formula; symmetry; case; theory; remark; result
Ir₃La₃Si; C2/m, No. 12; -; r2SCAN; -; calculated VBM–CBM gap 0.00 eV
Sc₄NiCaO₈; R3m, No. 160; -; r2SCAN+U; -; "shortest Sc–O bond length 2.02 angstrom; shortest Ni–O bond length 2.08 angstrom; shortest Ca–O bond length 2.17 angstrom"
C₁₃H₂₁BrN₂O; P-1, No. 2; -; r2SCAN+rVV10; -; ΔH_f -0.21 eV atom⁻¹
Sn₄Ga₃PdBa₂; P-4m2, No. 115; -; r2SCAN; -; "Pd quadrupolar coupling magnitude 49.4 MHz; maximum palladium nuclear quadrupole resonance (NQR) frequency 14.8 MHz"
WP₂; C2/m, No. 12; substitutional N on the P site (6-fold site), 1 out of 24; PBEsol; -; DOS near E_F (about ±0.4 eV) 0.314 states/eV per atom
Sr2MgBiSb; Cmc21; -; HSE06 with spin–orbit coupling; -; "intrinsic Seebeck coefficient at 600 K -228 uV/K; intrinsic Seebeck coefficient at 900 K -171 uV/K"
α-quartz GeO₂; -; Cl hopping between interstitial positions, 1- charge state; RPA+ on r2SCAN's orbitals; this method missed its lab check; migration energy barrier in the [0 0 1] direction 0.16 eV
ZnCdMg₂O₄; I-42m, No. 121; Mg-on-Zn antisite, defect formation energy minimized over growth conditions; r2SCAN with HSE06 band edges; -; defect formation energy at the valence band maximum (q = 0) 0.18 eV
ZnMg₃Te₄(001) surface; I-42m, No. 121; -; r2SCAN+rVV10; -; surface energy σ 0.62 J m-2
PtRh; C2/m, No. 12; -; r2SCAN; -; "density of states at the Fermi energy including spin-orbit interaction 1.57 per eV per atom; cohesion energy calculated with SO coupling 5.23 eV atom⁻¹"
Sn₄Pt₂Rh; R-3m, No. 166; -; r2SCAN; metallic, and in good metals electrons carry most of the heat; "bulk modulus divided by modulus of rigidity 2.90; speed of longitudinal sound waves 4.10 km s⁻¹; transverse speed of sound 1.99 km s⁻¹; Debye velocity 2.24 km s⁻¹; characteristic Debye temperature Θ 242 K; minimum lattice thermal conductivity 0.59 W/(m·K)"
Zn₃Sr₃SeTeS₄; C2, No. 5; -; PET-MAD-S 1.6 (machine-learned potential); -; bulk modulus K 57 GPa